Crystal, Space group, Case, Method, Remark, Result
BaRu3Ge6, Cmcm, -, DFT-r2SCAN, -, resistivity times mean free path along worst axis 466 ×10⁻¹⁶ Ω m²
GeBi2Te4 on PtSe2, -, -, r2SCAN+rVV10, -, binding energy 14.99 meV/Å²; spacing 3.465 Å; interface dipole -0.132 eV
gold(001)/alumina(01−12) (corundum structure), -, -, r2SCAN+rVV10, -, spacing 2.29 Å
Sr2YAu4Ga3, P-4m2, -, DFT-r2SCAN, -, states at Fermi level with spin-orbit coupling 0.45 per eV per atom
Bi2Ti2O7, #227, -, DFT-r2SCAN, has imaginary modes, electronic permittivity 7.43; refractive index 2.73; birefringence 0.000; reflectance below the gap 0.215; electronic polarisability 22.4 Å³ per formula unit; highest polar longitudinal frequency 643 cm-1
I4/mcm RbN3(100) on P-3m1 CaMg2As2(0001), -, -, r2SCAN+rVV10, -, work of separation 0.536 J/m²; shortest distance across 2.16 Å; interface dipole -1.27 eV
La2Cu3AgGa4, #115, -, DFT-r2SCAN, -, interband ε2 (0.5 eV) 73; interband ε2 (0.75 eV) 40; interband ε2 (1 eV) 27; interband ε2 (1.25 eV) 22; interband ε2 (1.5 eV) 20; interband ε2 (2 eV) 14
defect chalcopyrite ZnGa2Se4(110) surface, -, "terminated by half a layer of GaSe2, with Se beneath", DFT-r2SCAN, -, surface energy 0.60 J/m2
Ag2ZnO4, #88, -, DFT-r2SCAN, -, density 7.083 g/cm³; mean distance to the nearest neighbour 2.008 Å; lattice constant a 5.583 Å; lattice constant c 10.38 Å; mean distance from the Zn site to its 8 nearest neighbours 2.366 Å
Cu2ZnGa2S5, Cm, -, DFT-r2SCAN, -, hole mass (harmonic mean over directions) 0.758 m_e
K3OsNb2O9, #164, -, DFT-HSE06, -, calculated least direct gap 1.58 eV
Tl2V3Br8, C2/m, -, r2SCAN+U+rVV10, -, nearest neighbours (V–Br) 2.63 Å; nearest neighbours (Tl–Br) 3.20 Å
Tl3Pb2USe6, #12, -, r2SCAN+rVV10, -, energy above hull 0.0 meV/atom; cohesive energy 3.80 eV/atom; density 8.03 g/cm³; formation energy with spin-orbit coupling -0.779 eV/atom
tin(IV) fluoride (001) [I4/mmm]/zinc selenide (100) [F-43m], -, -, r2SCAN+rVV10, -, work of separation 0.41 J/m²; shortest distance across 2.29 Å; interface dipole 1.21 eV
La2Fe17, #166, -, MACE-MPA-0 (machine-learned potential), without LO-TO splitting, highest zone-center phonon 235 cm-1
Li2BaCaP2, #164, -, DFT-PBEsol, -, lowest optical phonon at the zone centre (negative if imaginary) 81.03 cm⁻¹